Calculated properties

We ran HISS on Ag2HSeI (P21/m) (on the lattice of K2HSeI) (remark: doubtful: a control may not isolate what it is meant to, or may not be quite as described) and found that its calculated smallest direct gap is 2.735 eV.
When Li5Cu3O6 (P1) is calculated with HSE, the calculated band gap is 1.81 eV.
When CeBr4 (P2/c) is calculated with r²SCAN+rVV10, the mean Bader basin volume (Ce) is 19.0 Å³ and the mean Bader basin volume (Br) is 38.9 Å³.
When trigonal Hf2SnS4Se2 (P3m1) is calculated with r²SCANh, the calculated band gap is 1.41 eV.
We ran r²SCAN and PBEsol+U on CuInCr4S8 (F-43m) (remark: signs depend on the cell's orientation) and found that its piezoelectric strain coefficient (d14) is 2.7 pC/N.
When monoclinic Na2Sc2TiS6 (C2/m) is calculated with r²SCAN, the calculated least direct gap is 1.43 eV.
When glassy (HfO2)0.565(WO3)0.305(La2O3)0.13 is calculated with r²SCAN+rVV10 (remark: a learned potential made the glass), the harmonic heat capacity (500 K) is 0.341 J/(g K) and the harmonic heat capacity (600 K) is 0.353 J/(g K).
When trigonal BaZr(PO4)2 (P-3) is calculated with r²SCAN, the electrons per atom (filled shells, O 2p) is 5.0 and the band centre from the valence band top (filled shells, O 2p) is -2.51 eV.
We ran r²SCAN+U on trigonal TaNbVO6 (P-31c) and found that its mean Bader charge (Ta) is 2.95 e, its mean Bader charge (Nb) is 2.91 e, its mean Bader charge (V) is 1.66 e and its mean Bader charge (O) is -1.25 e.
When monoclinic PdNi4 (C2/m) is calculated with BEEF-vdW, the net moment is 0.57 μB/atom.
When Cmce LaOS(110) on Pnma CuSbS2(001) is calculated with r²SCAN+rVV10, the work of separation is 0.88 J/m², the shortest distance across is 2.71 Å and the interface dipole is -1.19 eV.
We ran HSE on trigonal Cd3Hg2ZnTe6 (P3m1) ((0001) in-plane biaxial strain of +0.8%) and found that its calculated band gap is 0.75 eV.